DFT results

With r2SCAN, we obtain for Sc6Sn2O (space group Fm-3m, no. 225) an electron count per formula unit in the interstitial region of 0.17.
With MACE-MPA-0 (machine-learned potential), we obtain for Ca4Ag2Ga (space group R-3m, no. 166) a heat of formation of -0.30 eV per atom.
Calculations on Cu2In (space group Fd-3m) with r2SCAN yield a number of electrons in occupied 3d states per Cu atom of 9.8, a band center ε_3d − E_F of occupied Cu states of -3.01 eV, a number of electrons in occupied 5s states per In atom of 1.2, a band center ε_5s − E_F of occupied In states of -5.91 eV, a number of electrons in occupied 5p states per In atom of 2.5 and a band center ε_5p − E_F of occupied In states of -3.96 eV.
With r²SCAN+rVV10 and r²SCAN, we obtain for Nb3SBr7 (space group P3m1, no. 156) a hole Fröhlich parameter α_h of 1.66, an E_b (hole polaron) of 39 meV, a h⁺ polaron eff. mass of 5.5 m₀ and an average energy of the polar longitudinal-optic modes of 23 meV.
Calculations on Ta5WCo4 (space group P4/mmm, no. 123) (on the lattice of Ta5WMo4) with r2SCAN yield a near-Fermi-level density of states (DOS, window half-width ≈ 0.2 eV) of 0.493 states/eV per atom, a spin polarization near the Fermi level of 46.16 %, a polycrystalline shear modulus in the Voigt-Reuss-Hill approximation of 57.56 GPa, an isotropic Young's modulus in the Voigt–Reuss–Hill (VRH) scheme of 151.6 GPa, a C11 of 226.4 GPa and a C12 of 103.7 GPa.
With r²SCAN+rVV10, we obtain for amorphous Zr78La22 oxide (remark: a learned potential made the glass) a specific mass of 5.75 g/cm3.
With r²SCAN shifted to the HSE06 gap, we obtain for K2PbCuF8 (space group P-1) a n_∞ of 1.47, a high-frequency dielectric constant of 2.15, a n(589 nm) of 1.48, a long-wavelength birefringence of 0.068, a birefringence at 589 nm of 0.073 and a V_d of 46.
Calculations on BaSr3 (space group P2/m) with r2SCAN yield a Bader volume averaged over Ba sites of 54.0 Å3 and a Bader volume averaged over Sr sites of 60.9 Å3.
With r²SCAN+rVV10 shifted to the HSE06 gap, we obtain for Ag3Br2Cl4 (space group C2/m, no. 12) a calculated E_onset − E_g of 0.29 eV, a direct absorption onset at α = 10 μm⁻¹ of 1.43 eV, a direct optical absorption coefficient α at λ = 589 nm of 1.0 per μm and an ideal PCE at 0.5 μm absorber thickness (direct transitions only) of 23.4 %.
With SG4, we obtain for CdZn7S8 (space group Pm) a calculated maximum gap around the Fermi energy of 1.921 eV and a calculated gap between the highest occupied and lowest unoccupied levels of 1.921 eV.
With r²SCAN+rVV10, we obtain for BaZnMnSe3 (space group Cmcm) a highest phonon frequency ω_max of 243 cm⁻¹, a highest long-wavelength LO phonon frequency ω_LO of 242 cm⁻¹, an average phonon wavenumber of 123 cm⁻¹, a first-moment Debye temperature of 235 K, a width of the widest forbidden frequency range between phonon bands of 0 cm⁻¹ and a vibrational zero-point energy of 22.8 meV/atom.
Calculations on KLi6PO6 (space group R-3m, no. 166) with r2SCAN yield an isotropic average of the lattice thermal conductivity tensor at room temperature of 10.49 W m-1 K-1, a κ_L perpendicular to c at room temperature of 10.46 W m-1 K-1, a lattice thermal conductivity κ_L along c at room temperature of 10.54 W m-1 K-1 and a mean κ_lat of the monoisotopic crystal at room temperature of 10.66 W m-1 K-1.
With r2SCAN, we obtain for Cd2SnO4 (space group Pbam) a calculated minimum direct band gap of 1.15 eV and a calculated band gap with SOC of 1.13 eV.
With r²SCAN+rVV10, we obtain for PdSe6I2 (space group P-1, no. 2) a Bader volume averaged over Pd sites of 19.5 Å3, a Bader volume averaged over Se sites of 26.8 Å3 and a Bader volume averaged over I sites of 38.8 Å3.
Calculations on CsK2CuO2 (space group I4/mmm, no. 139) with r2SCAN yield a Bader volume averaged over Cs sites of 36.0 Å3, a Bader volume averaged over K sites of 19.4 Å3, a Bader volume averaged over Cu sites of 23.9 Å3 and a Bader volume averaged over O sites of 17.9 Å3.
With r²SCAN+rVV10 with HSE06 band edges, we obtain for antisite sulfur on the tungsten sublattice (S_W) in 2H-WS2 an acceptor ionization energy (0/−) of 0.86 eV, a (0/−) acceptor level below the conduction band of 0.80 eV, a (−/2−) double acceptor level above the valence band of 1.56 eV and a (−/2−) double acceptor level below the conduction band of 0.10 eV.